Calculated properties

PET-MAD-S 1.6+D3(BJ) (machine-learned potential) predicts that C2 Cu1 Rb1 (P4/mmm, tetragonal) has a unit cell volume (4 atoms) of 97.29 Å³ and a volume per atom of 24.32 Å³.
DFT-HSE06 predicts that BaSn2O5 (Cmmm) has a unit cell volume of 217.4 Å³ and a number of atoms in the cell of 16.
DFT-r2SCAN predicts that Lu2 O5 Zn2 (R-3m, rhombohedral) has a cell volume V (hexagonal axes) of 346.7 Å³ and a number of atoms in the cell of 27.
PET-OMAD-S+D3(BJ) (machine-learned potential) gives As2 F2 O6 Zr1 (P-3m1, trigonal) a cell volume (Z = 1) of 167.2 Å³.
DFT-PBEsol predicts that Al1 Ga2 Ni1 Ru2 Ti3 (Amm2, orthorhombic) has a conventional cell volume of 257.4 Å³ and a number of atoms in the cell of 18.
DFT-PBEsol predicts that Cu1 S1 (R-3m, rhombohedral) has a unit-cell volume (hexagonal axes) of 403.9 Å³ and a number of formula units Z of 12.
DFT-PBE predicts that LuMgAl (Imma) has a volume of the conventional unit cell of 262.0 Å³ and a number of atoms in the cell of 12.
DFT-PBEsol gives cubic ZnSe a unit cell volume of 183.7 Å³, a number of atoms in the cell of 8 and a volume per atom of 22.96 Å³.